{"formula": "V₆PtGe", "sg": "Pm-3", "xc": "DFT (r2SCAN)", "V-projected spin moment magnitude from a calculation with spin-orbit coupling [μB]": 0.50}
{"formula": "Y₂Zr₃Ir₂", "sg": "C2/m", "xc": "DFT (r2SCAN)", "reflectivity at 450 nm [%]": 47, "reflectivity at 550 nm [%]": 52, "reflectivity at 633 nm [%]": 53, "reflectivity at 650 nm [%]": 53}
{"formula": "KBa4Sb3O", "sg": "I4/mcm", "xc": "r²SCAN+rVV10 shifted to the HSE06 gap", "calculated absorption onset relative to the band gap [eV]": 0.36, "photon energy hν at the 10 per micron onset of direct absorption [eV]": 2.40, "direct contribution to the absorption coefficient at 589 nm [per μm]": 2.0, "limiting efficiency of a 0.5-micrometre-thick solar cell based on the direct absorption spectrum [%]": 21.0}
{"formula": "CaLaMnSnO6", "sg": "P1", "xc": "r²SCAN+U", "incompressibility [GPa]": 156}
{"formula": "monoclinic hafnium(IV) oxide", "sg": "P2₁/c", "case": "complex of a titanium-for-hafnium substitution and an yttrium-for-hafnium substitution", "xc": "hybrid DFT (HSE06)", "E_bind (Fermi level in the middle of the gap, energy cost of separating the pair) [eV]": 0.19, "E_bind (Fermi level at the conduction band minimum, energy cost of separating the pair) [eV]": -0.37, "E_bind (neutral defects, energy cost of separating the pair) [eV]": 0.38}
{"formula": "low-temperature germanium disulphide", "sg": "Fdd2", "xc": "r²SCAN+rVV10", "∂Eg/∂p [meV/GPa]": -6.4, "calculated dE_g/d ln V [eV]": 0.13, "calculated V(∂Eg^dir/∂V) [eV]": 0.26, "incompressibility K [GPa]": 20.2, "lab value": "GeS2 (amorphous): bulk modulus 13.5 GPa"}
{"formula": "ZnGa₈Al₆", "sg": "P-3", "xc": "DFT (r2SCAN)", "electronic DOS at the Fermi energy [per eV per atom]": 0.30}
{"formula": "HfTiCrC", "sg": "P4mm", "xc": "DFT (r2SCAN)", "ΔEf [eV per atom]": -0.5}